{"compound": "Remeika phase Sn13Co4Pr3", "method": "DFT-r2SCAN", "states at the Fermi level [per eV per atom]": 0.36}
{"compound": "Al3ScInN5", "space_group": "R3m, rhombohedral", "system": "under uniaxial strain of +2.4% in the [0001] direction", "method": "DFT-r2SCAN", "lowest optical phonon at the zone centre (negative if imaginary) [cm⁻¹]": 73.41, "mean electronic relative permittivity": 5.315, "long-wavelength refractive index (mean over directions)": 2.305}
{"compound": "Au2Cu13", "space_group": "P-1, triclinic", "method": "DFT-r2SCAN", "electrons per atom (filled shells, Cu 3d)": 9.8, "band centre from the Fermi level (filled shells, Cu 3d) [eV]": -2.87, "electrons per atom (filled shells, Au 5d)": 9.7, "band centre from the Fermi level (filled shells, Au 5d) [eV]": -5.25}
{"compound": "ZnMgSe2", "space_group": "R3m, rhombohedral", "system": "zinc-site aluminum (AlZn), in the growth regime where the defect forms most readily", "method": "r²SCAN+rVV10 with HSE06 band edges", "formation energy with Fermi level at valence band top (charge +1) [eV]": -1.80, "formation energy with Fermi level at valence band top (charge 0) [eV]": 0.93, "formation energy with Fermi level at valence band top (charge -1) [eV]": 4.43}
{"compound": "AlWMo2", "space_group": "Fm-3m, cubic", "method": "r²SCAN-L", "density of states within about 0.2 eV of the Fermi level [states/eV per atom]": 0.872, "mean Fermi velocity [10⁵ m/s]": 4.228}
{"compound": "Pa2BiCs3O9", "space_group": "P-3m1, trigonal", "method": "r²SCAN shifted to the HSE06 gap", "refractive index at 589 nm (across c)": 2.35, "refractive index at 589 nm (along c)": 2.34}
{"compound": "Bi4Au3La3", "space_group": "I-43d, cubic", "system": "n-type carriers", "method": "r²SCAN+SOC", "remark": "The undoped crystal's own electrons and holes change the coefficient by 10 μV/K or more up to 10¹⁹ per cm³ at 600 K and up to 10²⁰ at 900 K, and the second set's often at heavier doping and lower temperature too. Those values hang on the gap, and on giving electrons and holes the same relaxation time. r2SCAN usually makes a gap too narrow. HSE06 gives these bands a gap of 0.49 eV", "highest power factor over relaxation time (300 K) [×10¹⁰ W/(m K² s)]": 13, "highest power factor over relaxation time (600 K) [×10¹⁰ W/(m K² s)]": 34, "highest power factor over relaxation time (900 K) [×10¹⁰ W/(m K² s)]": 45}
{"compound": "In2Se3 (diindium triselenide)", "space_group": "Imm2, orthorhombic", "system": "mobile holes (h⁺)", "method": "r²SCAN+SOC", "remark": "The undoped crystal's own electrons and holes change the coefficient by 10 μV/K or more up to 10¹⁸ per cm³ at 600 K and up to 10¹⁹ at 900 K, and the second set's often at heavier doping and lower temperature too. Those values, of which some even have their sign reversed, hang on the gap, and on giving electrons and holes the same relaxation time. r2SCAN usually makes a gap too narrow. HSE06 gives these bands a gap of 1.14 eV", "Seebeck coefficient at 300 K (doping 1e+18 per cm³) [μV/K]": 576, "Seebeck coefficient at 300 K (doping 1e+19 per cm³) [μV/K]": 378, "Seebeck coefficient at 300 K (doping 1e+20 per cm³) [μV/K]": 186, "Seebeck coefficient at 300 K (doping 1e+21 per cm³) [μV/K]": 36}
{"compound": "Sn6Co4Te3S3", "space_group": "R-3, rhombohedral", "method": "DFT-HSE06", "calculated least direct gap [eV]": 0.88}
{"compound": "BaCa2Bi2", "space_group": "P-3m1", "method": "r²SCAN+rVV10", "energy above hull [meV/atom]": 0.0, "cohesive energy [eV/atom]": 3.48, "density [g/cm³]": 5.26, "formation energy with spin-orbit coupling [eV/atom]": -1.111}
{"compound": "Tb(SO4)F·H2O", "space_group": "P21/c, monoclinic", "method": "DFT-r2SCAN", "remark": "4f levels left out", "energy above hull [meV/atom]": 0.0, "density [g/cm³]": 4.61}
{"compound": "V3OI7", "space_group": "P3m1, trigonal", "method": "r²SCAN+U+rVV10", "volume [Å³ per atom]": 31}
{"compound": "C2H6Zn", "space_group": "P21/c", "system": "at 2 GPa", "method": "HSE06+D3", "change in volume [%]": -15.11}
{"compound": "Fe2Ca3Ge4", "space_group": "C2/m, monoclinic", "method": "DFT-r2SCAN", "remark": "metallic, and in good metals electrons carry most of the heat", "bulk over shear modulus": 1.43, "longitudinal sound speed [km/s]": 4.98, "transverse sound speed [km/s]": 3.00, "mean sound speed [km/s]": 3.31, "Debye temperature [K]": 360, "minimum lattice thermal conductivity [W/(m K)]": 0.81}
{"compound": "HfPd2Ge", "space_group": "Cmcm, orthorhombic", "method": "DFT-r2SCAN", "plasma frequency [eV]": 4.23, "rms Fermi velocity [×10⁵ m/s]": 4.52, "resistivity times mean free path [×10⁻¹⁶ Ω m²]": 13.2, "lowest plasma frequency [eV]": 3.24, "highest plasma frequency [eV]": 5.24, "resistivity times mean free path along best axis [×10⁻¹⁶ Ω m²]": 9.09}
{"compound": "paracostibite cobalt antimony sulfide", "method": "r²SCAN+SOC", "remark": "The undoped crystal's own electrons and holes change the coefficient by 10 μV/K or more up to 10¹⁹ per cm³ at 600 K and up to 10²⁰ at 900 K, and the second set's often at heavier doping and lower temperature too. Those values, of which some even have their sign reversed, hang on the gap, and on giving electrons and holes the same relaxation time. r2SCAN usually makes a gap too narrow. HSE06 gives these bands a gap of 1.32 eV", "undoped Seebeck coefficient (a, 300 K) [μV/K]": -89, "undoped Seebeck coefficient (a, 600 K) [μV/K]": -158, "undoped Seebeck coefficient (a, 900 K) [μV/K]": -145, "undoped Seebeck coefficient (b, 300 K) [μV/K]": -385, "undoped Seebeck coefficient (b, 600 K) [μV/K]": -85, "undoped Seebeck coefficient (b, 900 K) [μV/K]": -41}
{"compound": "TiCoBi2O6", "space_group": "R3, rhombohedral", "method": "DFT-HSE06", "sizes of the largest moments within atomic spheres (Co) [μB]": 2.60}
{"compound": "Sn3Sr2Ge", "space_group": "Pmm2, orthorhombic", "method": "DFT-r2SCAN", "colour CIELAB (L*)": 73, "colour CIELAB (a*)": -4, "colour CIELAB (b*)": -4, "colour CIELAB (C*)": 6}
{"compound": "Nb5W5Mo2", "space_group": "C2/m", "method": "DFT-r2SCAN", "bulk modulus [GPa]": 248}
{"compound": "LaCo5Ge3", "space_group": "Cmcm", "method": "DFT-r2SCAN", "net magnetic moment [μB per atom]": 0.0}
{"compound": "Ta2TiC3", "space_group": "Immm, orthorhombic", "system": "dilute Cu impurity", "method": "DFT-PBEsol", "heat of solution of Cu [eV]": 2.36, "heat of solution of Cu at saturation [eV]": 2.36, "change of volume by one atom of Cu [Å³]": 8.3, "excess of the heat at saturation over that from the element [eV]": 0.00}
{"compound": "SnGe3O6", "space_group": "R3", "system": "at 1 GPa", "method": "DFT-HSE06", "calculated band gap [eV]": 3.8}
{"compound": "NbGa3 (001)/tetragonal lead titanate (210)", "method": "r²SCAN+rVV10 with HSE06 band edges", "remark": "this method failed a lab check: a barrier's change between two metals on one substrate", "electron barrier [eV]": 0.58, "hole barrier [eV]": 2.27}
{"compound": "La3IrIn5", "space_group": "P-62m", "method": "DFT-r2SCAN", "resistivity times mean free path along worst axis [×10⁻¹⁶ Ω m²]": 56.7}